Calculated properties

Task: estimate the r2SCAN meta-GGA result for CsNaHfO3 (Cmcm).
Answer: electron effective mass along [010] 0.38 m0, electron effective mass along a 0.56 m0 and effective electron mass in the c direction 0.56 m0

Task: estimate the r2SCAN+U result for nickel(II) selenite (NiSeO3) (Pnma).
Answer: electron effective mass along [010] 3.2 m0, effective electron mass in the c direction 4.3 m0 and electron effective mass along a 4.7 m0

Task: estimate the r2SCAN+rVV10 result for C8H8Cl2CuNO2 (P-1).
Answer: electron effective mass m_e* at 5° to [01−1] 2.5 m0, effective electron mass at 2° to the a direction 3.0 m0 and electron effective mass m_e* at 15° to [1−1−1] 28 m0

Task: estimate the r2SCAN meta-GGA result for Na3LiNp2O6 (P-1).
Answer: m_e* at 19° from the ab-plane normal 8.2 m0

Q: What does r2SCAN+rVV10 give for CuCr2O7·2H2O (P21/c)?
A: The electron effective mass along [010] is 7.7 m0 and the effective electron mass at 6° to the a direction is 43 m0.

Q: What does r2SCAN+rVV10 give for (H3O)Br·H2O (P21/c)?
A: The effective mass of electrons in the [101] direction is 0.38 m0 and the electron effective mass perpendicular to that direction is 0.40 m0.

Task: estimate the r2SCAN+U result for BaSm2CoO5 (Immm).
Answer: effective electron mass in the c direction 0.59 m0, electron effective mass along [010] 0.96 m0 and electron effective mass along a 1.2 m0

Task: estimate the r2SCAN meta-GGA result for potassium copper phosphate (KCuPO4) (Pbca).
Answer: electron effective mass along a 3.6 m0 and electron effective mass along [010] 14 m0

Task: estimate the r2SCAN+U+rVV10 result for Cs2Mn3Cl8 (C2/m).
Answer: electron effective mass along [010] 0.46 m0, effective electron mass at 14° to the a direction 0.62 m0 and m_e* at 14° from the ab-plane normal 0.64 m0

Task: estimate the r2SCAN meta-GGA result for Pm(CN2)Cl (P21/m).
Answer: effective electron mass at 10° to the a direction 0.78 m0, m_e* at 10° from the ab-plane normal 2.2 m0 and electron effective mass along [010] 2.9 m0

Task: estimate the r2SCAN meta-GGA result for LiAgCl2 (I-42d).
Answer: electron effective mass in the ab plane 0.46 m0 and effective electron mass in the c direction 0.48 m0

Task: estimate the r2SCAN meta-GGA result for pentalithium gallate (Li5GaO4) (Pbca).
Answer: electron effective mass along [010] 0.57 m0, electron effective mass along a 0.57 m0 and effective electron mass in the c direction 0.58 m0

Task: estimate the r2SCAN+rVV10 result for Tl2SeBr2Cl4 (I4/m).
Answer: electron effective mass in the ab plane 0.61 m0 and effective electron mass in the c direction 0.38 m0

Q: What does r2SCAN+rVV10 give for CsCuMgS2 (Cmme)?
A: The electron effective mass along [010] is 0.38 m0, the effective electron mass in the c direction is 0.40 m0 and the electron effective mass along a is 0.54 m0.

Task: estimate the r2SCAN meta-GGA result for FrKSnO3 (C2/c).
Answer: m_e* at 2° from c 0.33 m0, electron effective mass along [010] 0.38 m0 and electron effective mass at 2° from the normal to the bc plane 0.45 m0

Q: What does r2SCAN+U give for BaMnNpO5 (C2/c)?
A: The m_e* at 3° from c is 1.1 m0, the electron effective mass along [010] is 4.0 m0 and the electron effective mass at 3° from the normal to the bc plane is 6.1 m0.

Q: What does r2SCAN+rVV10 give for K3SrMg2Cl9 (P-3m1)?
A: The electron effective mass in the ab plane is 0.48 m0 and the effective electron mass in the c direction is 0.43 m0.

Task: estimate the r2SCAN+rVV10 result for C18H16N4O (C2/c).
Answer: m_e* at 5° from c 8.1 m0 and electron effective mass at 5° from the normal to the bc plane 38 m0

Q: What does r2SCAN+rVV10 give for KLiPuBr6 (P-31c)?
A: The electron effective mass in the ab plane is 18 m0.

Q: What does r2SCAN+U give for Na2V(CO3)(PO4) (P21)?
A: The electron effective mass along [010] is 3.1 m0.

Q: What does r2SCAN+U give for CoFe3(PO4)4 (Pm)?
A: The electron effective mass along a is 8.6 m0 and the electron effective mass along [010] is 20 m0.

Task: estimate the r2SCAN+rVV10 result for CsErGeTe3 (P21/m).
Answer: electron effective mass along [010] 0.13 m0, electron effective mass at 6° from the normal to the bc plane 1.8 m0 and m_e* at 6° from c 6.0 m0

Task: estimate the r2SCAN meta-GGA result for CaTiO3 (Imma).
Answer: electron effective mass along a 0.51 m0, effective electron mass in the c direction 0.66 m0 and electron effective mass along [010] 9.1 m0

Task: estimate the r2SCAN+rVV10 result for GeTeSe (P1).
Answer: effective electron mass at 10° to the a direction 0.53 m0, effective mass of electrons at an angle of 11° to the crystallographic b axis 0.85 m0 and m_e* at 10° from the ab-plane normal 2.1 m0